DFT results

At the r²SCAN level, MgPdSn₂ in No. 11 shows a real part ε_1 of the complex permittivity for 633 nm light of -8.9 and an Im(ε) at 633 nm of 25. At the r²SCAN level, Sr2Cu4Ga3Sn in P-4m2 shows a real part ε_1 of the complex permittivity for 633 nm light of -15 and an Im(ε) at 633 nm of 15. At the r²SCAN level, Fe3Ga2 in R-3m shows a real part ε_1 of the complex permittivity for 633 nm light of -4.0 and an Im(ε) at 633 nm of 24. At the r²SCAN level, Sc₂TaPd₉ in No. 123 shows a real part ε_1 of the complex permittivity for 633 nm light of 19 and an Im(ε) at 633 nm of 42.